| Formula | Symmetry | System | Functional | Electronic heat capacity coefficient γ [mJ/(mol K²)] |
|---|---|---|---|---|
| VFe₂Ge | I4/mmm, tetragonal | - | PBEsol+DMFT | 27.456 |
| MoRhCo₂(112̄0) surface | P3m1, trigonal | 4.0 Å film | PBEsol+DMFT | 106.32 |
| TaV2C2 | R-3m | - | PBEsol+DMFT | 7.565 |
| VW | Cmmm, orthorhombic | - | PBEsol+DMFT | 5.332 |
| LaNi₂As₂ | P3̄m1, trigonal | - | PBEsol+DMFT | 10.175 |
| Mn6SiGeC2 | I-42m | - | PBEsol+DMFT | 109.6 |
| TaNbPt | P4/nmm, tetragonal | - | PBEsol+DMFT | 5.676 |
| La₂RuPtSi₆ | Amm2, orthorhombic | - | PBEsol+DMFT | 6.88 |
| CoCu₂Ti₄ | R3̄m, rhombohedral | on the lattice of CoCu2Al4 | PBEsol+DMFT | 18.949 |
| VSn₂Se₆ | C2/m, monoclinic | +3% uniaxial strain along [010], other dimensions held | PBEsol+DMFT | 33.696 |
| NiSn₂ | I4/mcm, tetragonal | - | PBEsol+DMFT | 3.540 |
| Ru₂NiAl₃ | P4/mmm, tetragonal | on the lattice of Fe2NiAl3 | PBEsol+DMFT | 6.624 |